DFT results

Calculations on Ti3Ni5P4 (space group Pm) with r2SCAN yield a resistivity times mean free path along worst axis of 40.6 ×10⁻¹⁶ Ω m².